Computed values

## SrCaO2 (space group #166)
PBEsol results
remark: doubtful
mean lattice thermal conductivity at 300 K: 7.672 W/(m K)
lattice thermal conductivity across the c axis at 300 K: 7.727 W/(m K)
lattice thermal conductivity along the c axis at 300 K: 7.561 W/(m K)
mean lattice thermal conductivity at 300 K with a single isotope of each element: 7.718 W/(m K)

## Zr3HfO8 (space group #121)
PBEsol results
remark: doubtful: two programs disagree under PBEsol
mean lattice thermal conductivity at 300 K: 3.753 W/(m K)
mean lattice thermal conductivity at 300 K with a single isotope of each element: 3.759 W/(m K)

## InGaN2 (space group #26)
PET-MAD-S 1.6 (machine-learned potential) results
mean lattice thermal conductivity at 300 K: 67.77 W/(m K)
mean lattice thermal conductivity at 300 K with a single isotope of each element: 70.80 W/(m K)

## ferroelectric orthorhombic hafnium(IV) oxide, under biaxial strain of -2% in the (001) plane
PET-OMAD-S (machine-learned potential) results
mean lattice thermal conductivity at 300 K: 12.79 W/(m K)
mean lattice thermal conductivity at 300 K with a single isotope of each element: 12.84 W/(m K)
measured: unstrained HfO2 (phase not stated): thermal conductivity = 1.14 W/(m K) (298 to 698 K)

## Ga2AlP2Sb (space group #119), pressure: 3 GPa
PET-OMat-S (machine-learned potential) results
mean lattice thermal conductivity at 300 K: 17.14 W/(m K)
lattice thermal conductivity across the c axis at 300 K: 20.32 W/(m K)
mean lattice thermal conductivity at 300 K with a single isotope of each element: 17.41 W/(m K)

## dilithium peroxide (LiO) (space group #187), pressure: 4 GPa
r2SCAN results
remark: doubtful
mean lattice thermal conductivity at 300 K: 10.44 W/(m K)
lattice thermal conductivity along the c axis at 300 K: 12.81 W/(m K)
mean lattice thermal conductivity at 300 K with a single isotope of each element: 10.54 W/(m K)

## Ba4Bi2O (space group #107)
PET-OMat-S+D3(BJ) (machine-learned potential) results
mean lattice thermal conductivity at 300 K: 1.099 W/(m K)
lattice thermal conductivity across the c axis at 300 K: 1.319 W/(m K)
lattice thermal conductivity along the c axis at 300 K: 0.659 W/(m K)
mean lattice thermal conductivity at 300 K with a single isotope of each element: 1.100 W/(m K)

## hexagonal La2O3 (space group P-3m1), +3.6% shear strain between [0001] and [11-20]
PET-MAD-S 1.6+D3(BJ) (machine-learned potential) results
mean lattice thermal conductivity at 300 K: 3.703 W/(m K)
lattice thermal conductivity across the c axis at 300 K: 3.894 W/(m K)
lattice thermal conductivity along the c axis at 300 K: 3.321 W/(m K)
mean lattice thermal conductivity at 300 K with a single isotope of each element: 3.704 W/(m K)